{"formula": "ordered SnGe0.5Si1.5N4", "sg": "No. 6", "xc": "SevenNet-l3i5 (machine-learned potential)", "unit cell volume [Å³]": 182.4, "number of atoms in the cell": 14}